Simulation summary

Al17O21N3 (P1), O vacancy, site 1a at 0.84 0.58 0.82 by r2SCAN with HSE06 band edges (remark: further charges may be stable) -> (+2/+1) level relative to the valence band maximum 2.20 eV, (+2/+1) level's depth below the conduction band minimum 3.67 eV, (+1/0) level relative to the valence band maximum 2.80 eV, (+1/0) level's depth below the conduction band minimum 3.06 eV